Computed values

Calculations on Ca2Rh5B2Sb (P4/mbm) with r²SCAN yield an elastic constant (C11) of 239 GPa, an elastic constant (C12) of 111 GPa, an elastic constant (C13) of 133 GPa, an elastic constant (C33) of 193 GPa, an elastic constant (C44) of 70.7 GPa and an elastic constant (C66) of 75.2 GPa.
With r²SCAN, we obtain for intermetallic HfPd2Pt (P4/mmm) a bulk modulus of 214 GPa.
With r²SCAN, we obtain for CuMn2S4 (Fd-3m) a magnetisation of 0.67 T and a spin polarisation at Fermi level of 100 %.
With HSE, we obtain for Fe on Sc's site in CaSc2O4 (Cmcm) a transition level above valence band (+2/+1) of 0.22 eV, a transition level below conduction band (+2/+1) of 4.27 eV, a transition level above valence band (+1/0) of 0.68 eV, a transition level below conduction band (+1/0) of 3.80 eV, a transition level above valence band (0/-1) of 2.82 eV and a transition level below conduction band (0/-1) of 1.67 eV.
Calculations on the S_{i} defect in AgCu2PS4 (I-42m) (under the most favorable growth conditions for the defect) with r²SCAN with HSE06 band edges yield a formation energy with Fermi level at valence band top (charge 0) of 2.01 eV, a formation energy with Fermi level at valence band top (charge -1) of 4.24 eV and a formation energy with Fermi level at valence band top (charge -2) of 6.16 eV.
With HSE, we obtain for GaIn3P3Sb (Cm) a lowest optical phonon at the zone centre (negative if imaginary) of 36.91 cm⁻¹.
With r²SCAN, we obtain for Hf2As (Pnma) a states at Fermi level with spin-orbit coupling of 0.50 per eV per atom.
With r²SCAN+rVV10 shifted to the HSE06 gap, we obtain for C10H10MnN8O6 (P-1) a refractive index at long wavelengths of 1.72, an electronic permittivity of 2.95, a refractive index at 589 nm of 1.75, a birefringence at long wavelengths of 0.456, a birefringence at 589 nm of 0.494 and a Abbe number of 34.
Calculations on non-crystalline silicon calcium boron oxide (Si0.5Ca0.29B0.21O1.605) with r²SCAN+rVV10 (remark: a learned potential made the glass) yield a harmonic heat capacity (500 K) of 0.965 J/(g K) and a harmonic heat capacity (600 K) of 1.02 J/(g K).
Calculations on La2Cu3Ga5 (P-4m2) with r²SCAN yield a reflectance (450 nm) of 59 %, a reflectance (550 nm) of 63 %, a reflectance (633 nm) of 64 % and a reflectance (650 nm) of 63 %.
With r²SCAN+rVV10, we obtain for Y3C (yttrium carbide) (Immm) a net magnetic moment of 0.00 μB per atom.
Calculations on intermetallic MnFe2Rh (I4/mmm) with r²SCAN (remark: doubtful: it relaxed to a cell whose proportions differ from the given one's by over 8%) yield a lowest optical phonon at the zone centre (negative if imaginary) of 136.9 cm⁻¹.
With r²SCAN+U, we obtain for Ba2CoIr3O12 (barium cobalt iridium oxide) (C2/m) a resistivity times mean free path along worst axis of 56.0 ×10⁻¹⁶ Ω m² and a spin polarisation of current of -17 %.
Calculations on holes in CaZnSi3O8 (P-1) with r²SCAN+SOC (remark: The holes are so heavy that they may hop rather than move in bands, which the calculation assumes) yield a Seebeck coefficient at 900 K (doping 1e+18 per cm³) of 796 μV/K, a Seebeck coefficient at 900 K (doping 1e+19 per cm³) of 598 μV/K, a Seebeck coefficient at 900 K (doping 1e+20 per cm³) of 399 μV/K and a Seebeck coefficient at 900 K (doping 1e+21 per cm³) of 198 μV/K.
Calculations on the Li_{Sn} defect in β-SnSe (Cmcm) with DD-RSH-CAM (remark: By its imaginary polar vibration the perfect crystal would distort at 0 K, and these numbers are for the undistorted form) yield a transition level above valence band (0/-1) of 0.00 eV and a transition level below conduction band (0/-1) of 0.33 eV.
With r²SCAN, we obtain for intermetallic La2NiAg2 (C2/m) an interband ε2 (0.5 eV) of 78, an interband ε2 (0.75 eV) of 50, an interband ε2 (1 eV) of 37, an interband ε2 (1.25 eV) of 26, an interband ε2 (1.5 eV) of 21 and an interband ε2 (2 eV) of 16.